Calculated properties

At the DFT (LDA) level, trigonal BaMg2P2 (P-3m1, No. 164) shows a unit cell volume (5 atoms) of 119.6 Å³.
According to r2SCAN+U, orthorhombic CaCrF5 (Immm, No. 71) has a unit cell volume (14 atoms) of 202.7 Å³.
At the r2SCAN+rVV10 level, cubic MgIr2In (Fm-3m, No. 225) shows a unit cell volume (Z = 4) of 250.6 Å³.
According to r2SCAN+U+rVV10, hexagonal CsMnBr3 (cesium manganese bromide) (P63/mmc, No. 194) has a unit cell volume of 321.0 Å³, a number of formula units Z of 2 and a volume per atom of 32.10 Å³.
According to DFT-PBE, Ta2WOs (F-43m) has a unit cell volume of 263.8 Å³ and a number of formula units Z of 4.
At the GAM level, tetragonal TiNi2Al3 (P4/mmm, No. 123) shows a unit cell volume (Z = 1) of 79.73 Å³.
According to SevenNet-l3i5 (machine-learned potential), monoclinic BiAsTe3 (P21/m, No. 11) has a unit cell volume (10 atoms) of 353.2 Å³ and a volume per atom of 35.32 Å³.
At the SevenNet-0 (machine-learned potential) level, α′-Ag3In (Pm-3m) shows a unit cell volume (4 atoms) of 76.12 Å³.
According to DFT-PBEsol, hexagonal La3Pt2Au3Bi (P-62m, No. 189) has a unit cell volume (9 atoms) of 211.0 Å³.
At the PBE+D3(BJ) level, trigonal WHfS3Se (P3m1, No. 156) shows a unit cell volume of 119.3 Å³ and a number of formula units Z of 1.
According to DFT-r2SCAN, TlAl(CO3)2 (R-3) has a unit cell volume (hexagonal axes) of 364.2 Å³, a number of atoms in the cell of 30 and a volume per atom of 12.14 Å³.
At the DFT-PBEsol level, Nb6Cu7 (R-3m) shows a unit cell volume (hexagonal axes, Z = 3) of 550.0 Å³.
At the SevenNet-0 (machine-learned potential) level, trigonal Sn3Ge4C (P3m1, No. 156) (remark: doubtful: it relaxed to a cell whose proportions differ from the given one's by over 8%) shows a unit cell volume (Z = 1) of 191.8 Å³.
At the r2SCAN+U level, triclinic CuCr2O7 (copper dichromate) (P1, No. 1) shows a unit cell volume (Z = 1) of 133.8 Å³.
According to DFT-PBE, ErNi4Sn6 (I-42m) has a unit cell volume (Z = 2) of 434.9 Å³.
At the SevenNet-l3i5 (machine-learned potential) level, rhombohedral Co2Pd3Ni2 (R3m, No. 160) shows a unit cell volume (hexagonal axes) of 275.1 Å³ and a number of formula units Z of 3.
At the rVV10 level, orthorhombic Ta2SnVS8 (Pmm2, No. 25) shows a unit cell volume (12 atoms) of 249.3 Å³.
According to r2SCAN+D3(BJ), orthorhombic Hf2ZrTiN4 (Pmmm, No. 47) has a unit cell volume of 89.00 Å³ and a number of formula units Z of 1.
At the DFT-r2SCAN level, Cu2MgSiSeS3 (Pmn21) shows a unit cell volume (16 atoms) of 310.1 Å³ and a volume per atom of 19.38 Å³.
At the MACE-MPA-0 (machine-learned potential) level, orthorhombic RhPtPb4 (Cmme, No. 67) shows a unit cell volume of 568.1 Å³ and a number of atoms in the cell of 24.
At the SevenNet-0 (machine-learned potential) level, Cu (Fm-3m) shows a unit cell volume of 47.15 Å³ and a number of atoms in the cell of 4.
According to MACE-MPA-0 (machine-learned potential), Sn2HfO4 (P42/mbc) has a unit cell volume (Z = 4) of 491.3 Å³.
According to r2SCAN+rVV10, tetragonal K2MnTe2 (I-42d, No. 122) has a unit cell volume of 691.0 Å³ and a number of atoms in the cell of 20.
At the HSE06+D3 level, orthorhombic Cd7Zn2(OH)Se2S6Cl (Cmc21, No. 36) shows a unit cell volume (80 atoms) of 1798 Å³ and a volume per atom of 22.48 Å³.
According to DFT-PBEsol, GaAlN2 (P-6m2) has a unit cell volume of 41.98 Å³ and a number of atoms in the cell of 4.
At the SevenNet-l3i5 (machine-learned potential) level, tetragonal CaAgO2 (P4/mmm, No. 123) shows a unit cell volume of 53.87 Å³ and a number of formula units Z of 1.
According to DFT-r2SCAN, orthorhombic Ca2ZnGeO5 (Pnma, No. 62) has a unit cell volume (36 atoms) of 429.1 Å³.
According to DFT-r2SCAN, hexagonal Ti6BeGe2 (P-62m, No. 189) has a unit cell volume of 140.4 Å³, a number of atoms in the cell of 9 and a volume per atom of 15.60 Å³.
According to r2SCANh, triclinic Ca8Ge7AsO24 (P-1, No. 2) has a unit cell volume of 416.0 Å³, a number of formula units Z of 1 and a volume per atom of 10.40 Å³.
According to EAM (force field), hexagonal Ti2PtNiAl2 (P-6m2, No. 187) has a unit cell volume of 95.07 Å³ and a number of atoms in the cell of 6.
According to r2SCAN+rVV10, hexagonal CuBr (copper(I) bromide) (P63/mmc, No. 194) has a unit cell volume of 85.24 Å³, a number of formula units Z of 2 and a volume per atom of 21.31 Å³.
According to DFT-r2SCAN, Cs2LiBiCl6 (Fm-3m) has a unit cell volume (Z = 4) of 1188 Å³ and a volume per atom of 29.70 Å³.